{"formula": "intermetallic VCuZn", "sg": "#67", "xc": "r2SCAN", "unit cell volume (Z = 4) [Å³]": 153.5, "volume per atom [Å³]": 12.79}
{"formula": "Pb2AuCuS2F2", "sg": "#115", "xc": "r2SCAN", "unit cell volume (8 atoms) [Å³]": 144.2}
{"formula": "Cs2MgF4 (cesium magnesium fluoride)", "sg": "#139", "xc": "r2SCAN", "unit cell volume (14 atoms) [Å³]": 257.5}
{"formula": "Mg3BN3 (magnesium boronitride)", "sg": "#123", "xc": "MS0", "unit cell volume (Z = 1) [Å³]": 74.22}
{"formula": "Mg18Hg17SnS36 (magnesium mercury tin sulfide)", "sg": "#5", "xc": "r2SCANh", "volume of the conventional unit cell [Å³]": 3496, "number of atoms in the cell": 144}
{"formula": "IrSiTe", "sg": "#14", "xc": "PBEsol", "unit-cell volume (Z = 4) [Å³]": 228.4, "volume per atom [Å³]": 19.04}
{"formula": "intermetallic La2Ni2Ga", "sg": "#71", "xc": "r2SCAN", "cell volume V [Å³]": 204.6, "number of atoms in the cell": 10}
{"formula": "cubic antiperovskite Mg3SbN", "xc": "r2SCAN+rVV10", "volume of the unit cell [Å³]": 81.40, "number of atoms in the cell": 5}
{"formula": "NbAs", "sg": "I41md", "xc": "RPBE", "unit-cell volume (8 atoms) [Å³]": 145.1}
{"formula": "MgGeBi2", "sg": "#156", "xc": "r2SCAN+rVV10", "unit-cell volume (Z = 4) [Å³]": 477.4}
{"formula": "ZnNiPdO4 (zinc nickel palladium oxide)", "sg": "#10", "xc": "r2SCAN+U", "volume of the conventional unit cell [Å³]": 76.51, "number of formula units Z": 1, "volume per atom [Å³]": 10.93}
{"formula": "PtAs (platinum arsenide)", "sg": "#164", "xc": "rMS-RPBEl", "unit cell volume [Å³]": 77.19, "number of formula units Z": 2}